DFT results

SrCa2Te2Se (C2/m) | optB86b-vdW (remark: doubtful: it includes the strain energy of another functional's geometry) | energy of mixing ΔE_mix (reference states: SrCa2Te3 and SrCa2Se3, both in space group P-3m1): 18.79 meV atom⁻¹